Simulation summary

With r2SCAN+rVV10, we obtain for LaTeBr (Pnma) an electrons per atom (filled shells, La 5d) of 1.8, an electrons per atom (filled shells, La 4f) of 0.2, a band centre from the valence band top (filled shells, La 4f) of -1.81 eV, an electrons per atom (filled shells, Te 5s) of 1.7, a band centre from the valence band top (filled shells, Te 5s) of -10.18 eV and an electrons per atom (filled shells, Te 5p) of 4.6.
Calculations on NaCl-type holmium mononitride (at 300 K) with DFT-r2SCAN yield a lattice thermal conductivity of 22 W/(m K), an isotopically pure lattice thermal conductivity of 22 W/(m K), a lattice thermal conductivity in 100 nm grains of 15 W/(m K), a lattice thermal diffusivity of 9.2 mm²/s, an isochoric heat capacity of 2.44 MJ/(m³ K) and a heat capacity weighted anharmonic linewidth percent of frequency of 1.6.
Calculations on IrRuP (F-43m, No. 216) with DFT-r2SCAN yield an electrons per atom (filled shells, Ru 4d) of 7.3, a band centre from the Fermi level (filled shells, Ru 4d) of -2.53 eV, an electrons per atom (filled shells, Ir 5d) of 7.9, a band centre from the Fermi level (filled shells, Ir 5d) of -3.24 eV, an electrons per atom (filled shells, P 3p) of 3.3 and a band centre from the Fermi level (filled shells, P 3p) of -6.05 eV.
Calculations on InPt3La2Si4 (P-4m2, No. 115) with DFT-r2SCAN yield a mean interband ε2 from 800 to 2500 nm of 21.
With r2SCAN+rVV10, we obtain for CsHf10Te4 (P4/mmm) a shear modulus of 30 GPa and a Young's modulus of 76 GPa.
Calculations on Li2RbCsBr4 (Imm2, No. 44) with r2SCAN+D3(BJ) yield a calculated band gap of 5.0 eV.
With B1WC, we obtain for AlInBAs3 (Pmn21, No. 31) a calculated band gap of 1.2 eV.
With the study of a defect in HSE06 (with r2SCAN's lattice and size correction), we obtain for yttrium incorporated on the zinc sublattice in zinc molybdate (P2/c, No. 13) a defect's donor level by HSE06, below the conduction-band bottom of 0.31 eV and a defect's deepest level by HSE06, from the nearer band edge of 0.31 eV.